First-principles data

Crystal	Space group	Method	Result
Ir3 La1 Pd2	P6/mmm	r²SCAN	principal EFG component Vzz at the La site 6.01 ×10²¹ V/m²; La quadrupolar asymmetry parameter ηQ 0.00; absolute value of the nuclear quadrupole coupling constant of lanthanum 29.9 MHz; highest La NQR frequency 6.41 MHz; principal EFG component Vzz at the Pd site -7.97 ×10²¹ V/m²; Pd quadrupolar asymmetry parameter ηQ 0.00
VCrC	P21/c	r²SCAN	principal EFG component Vzz at the V site -5.43 ×10²¹ V/m²; V quadrupolar asymmetry parameter ηQ 0.79; absolute value of the nuclear quadrupole coupling constant of vanadium 6.82 MHz; highest V NQR frequency 1.36 MHz; principal EFG component Vzz at the Cr site -3.04 ×10²¹ V/m²; Cr quadrupolar asymmetry parameter ηQ 0.49
CaYNi4Si4	P4/mmm	r²SCAN	principal EFG component Vzz at the Ni site -0.32 ×10²¹ V/m²; Ni quadrupolar asymmetry parameter ηQ 0.84; absolute value of the nuclear quadrupole coupling constant of nickel 1.27 MHz; highest Ni NQR frequency 0.704 MHz
Eu1 O8 Sr2 V2	R-3m	r²SCAN	principal EFG component Vzz at the Sr site -11.0 ×10²¹ V/m²; Sr quadrupolar asymmetry parameter ηQ 0.00; absolute value of the nuclear quadrupole coupling constant of strontium 80.8 MHz; highest Sr NQR frequency 13.5 MHz; principal EFG component Vzz at the Eu site -25.5 ×10²¹ V/m²; Eu quadrupolar asymmetry parameter ηQ 0.00